{"compound": "orthorhombic dichromium nitride (Cr2N)", "space_group": "Pbcn, no. 60", "method": "r2SCAN", "unit cell volume [Å³]": 113.2, "number of atoms in the cell": 12, "volume per atom [Å³]": 9.432}
{"compound": "monoclinic TiZr2O6", "space_group": "P2_1/c, no. 14", "method": "r2SCAN", "unit cell volume [Å³]": 405.4, "number of atoms in the cell": 36}